Simulation summary

Li3SrMnN3 in R-3 / DFT-r2SCAN / fastest spin-wave speed: 15 km/s